Simulation summary

PbLu2F8 [C2/m, monoclinic] / r2SCAN / calculated lowest direct bandgap 6.27 eV / calculated band gap including spin-orbit coupling 5.00 eV
C10F22 [P-1, triclinic] / rVV10 (remark: doubtful) / length of lattice vector a 5.011 Å / lattice constant b 5.078 Å
ordered Mg0.25Hg0.25Zn0.5O [Pmm2, orthorhombic] / SCAN (remark: doubtful: it includes the strain energy of another functional's geometry) / E_form -1.60 eV/atom
TaCuAl4 [P4/mmm, tetragonal] / MACE-MPA-0 (machine-learned potential) / E_form 0.03 eV/atom
YPdCu [Cmcm, orthorhombic] / r2SCAN / plasma frequency ωp 4.07 eV / Fermi velocity vF (rms) 4.67 ×10⁵ m/s / bulk resistivity × electron mean free path 15.1 ×10⁻¹⁶ Ω m² / ħω_p,min 3.17 eV / ωp,max 4.63 eV / resistivity scaling figure of merit ρλ for the best axis 12.8 ×10⁻¹⁶ Ω m²
K3Ce2ThSe6 [C2/m, monoclinic] / r2SCAN+rVV10 / abs(m_spin) on Ce (SOC) 1.13 Bohr magnetons
Ag2MgGeTe4 [I-42m], (110) surface, ending in MgGeTe2 over Te / r2SCAN+rVV10 / vacuum work function 5.19 eV
Ru2VSi [Fm-3m, cubic] / r2SCAN / bulk modulus B 274 GPa
Zr3VPd4Pb4 [P-43m, cubic] / r2SCAN (remark: the magnetic order is undecided) / magnetization M 0.09 Bohr magnetons per atom
Cs2PtH4 [P42/mnm, tetragonal], (100) facet, 9.1 Å thick layer / vdW-DF3-opt1 / surface IP 4.43 eV
Tl3BSe3 [P21/m, monoclinic] / r2SCAN+rVV10 / hole effective mass at 18° from the c axis 0.32 m₀ / effective hole mass parallel to b 0.48 m₀ / hole effective mass at 18° from the normal to the bc plane 1.8 m₀
Mn3B2 [P4/mbm, tetragonal] / r2SCAN / magnetization M 1.12 Bohr magnetons per atom
Pd3Se4 [Fd-3m] / PBEsol+DMFT / calculated band gap 0.00 eV
Nb2Zn3Al [R-3m] / r2SCAN / unscreened plasma energy of the conduction electrons 3.41 eV / lowest plasmon energy ħω_pl 17.39 eV / solar absorptance of an opaque sample 46 % / T_vis of a 10 nm film 23 % / spectral width of the hyperbolic regime 0.00 eV / average interband ε₂ between 800 and 2500 nm 33
CrAu3 [Pm-3m, cubic] / PBEsol (remark: not the ground state) / DOS within ~0.4 eV of EF 0.474 states/eV per atom / arithmetic mean of the Voigt and Reuss shear moduli 32.11 GPa / Young's modulus (Voigt–Reuss–Hill average) 90.19 GPa / largest normal-mode wavenumber at the simulation cell's Brillouin-zone center 180.8 1/cm / maximum spin magnetic moment on a single atom 3.801 Bohr magnetons / Hill-averaged Poisson ratio 0.404
anorpiment (As2S3), F(S) defect, atomic position 2i: 0.31, 0.78, 0.62 / r2SCAN+rVV10 with HSE06 band edges / transition level ε(+/0) measured from the VBM 0.93 eV / transition level ε(+/0) measured down from the CBM 1.70 eV / transition level ε(0/−) measured from the VBM 1.22 eV / transition level ε(0/−) measured down from the CBM 1.41 eV
CsUO3 [Pm-3m, cubic] / r2SCAN+U shifted to the HSE06 gap / direct absorption onset at α = 10 μm⁻¹ 4.72 eV / direct optical absorption coefficient α at λ = 589 nm 0.00 per μm / ideal solar cell efficiency η (thickness L = 0.5 μm, direct absorption) 0.0 %
Y2ScCrS6 [P21/c, monoclinic], (10-1) facet, top layer S, then S and S / r2SCAN / μ_loc (topmost Cr atoms) 2.65 Bohr magnetons
Ba3Si2N4 [Imma, orthorhombic] / r2SCAN / interband ε2 at 0.5 eV 10 / interband ε2 at 0.75 eV 9.3 / interband ε2 at 1 eV 6.7 / interband ε2 at 1.25 eV 3.8 / interband ε2 at 1.5 eV 2.6 / interband ε2 at 2 eV 1.4
Ti5NbRh2 [I4/mmm, tetragonal] / r2SCAN / bulk modulus B 161 GPa
Sr2Rh3ZnSn4 [P-4m2] / r2SCAN / (ρλ)_max (worst transport axis) 27.6 ×10⁻¹⁶ Ω m²
NbV3Mo4 [P4/mmm, tetragonal] / r2SCAN / Nb 4d projected DOS at the Fermi level (states/eV per Nb atom) 0.33 / V 3d projected DOS at the Fermi level (states/eV per V atom) 0.58 / Mo 4d projected DOS at the Fermi level (states/eV per Mo atom) 0.44
ScGe3 [Cmcm], (001) surface, 9.5 Å film / r2SCAN+SOC (remark: doubtful: it includes the strain energy of another functional's geometry) / γ_surf 1.09 J/m2
Nb3TiRh2 [P4mm] / PBEsol / DOS within ~0.2 eV of EF 0.960 states/eV per atom / arithmetic mean of the Voigt and Reuss shear moduli 39.15 GPa / Young's modulus (Voigt–Reuss–Hill average) 110.5 GPa / C11 325.4 GPa / C12 113.6 GPa / C13 177.8 GPa